DFT results

| crystal | space group | theory | average interband ε₂ between 800 and 2500 nm |
|---|---|---|---|
| Y2Co3Al9 | Cmcm | DFT-r2SCAN | 18 |
| Zn<sub>5</sub>Pd<sub>3</sub> | Fmmm | DFT-r2SCAN | 28 |